Computed values

r2SCAN+rVV10 predicts that Cr3TeI7 (P3m1) has a formation energy of -0.60 eV per atom.

r2SCAN gives orthorhombic CuTi2B2 (No. 65) a field gradient Vzz (Ti) of -1.02 ×10²¹ V/m², a field gradient's asymmetry (Ti) of 0.77, a quadrupole coupling size (Ti) of 6.12 MHz, a highest NQR line (Ti) of 1.23 MHz, a field gradient Vzz (Cu) of 3.13 ×10²¹ V/m² and a field gradient's asymmetry (Cu) of 0.73.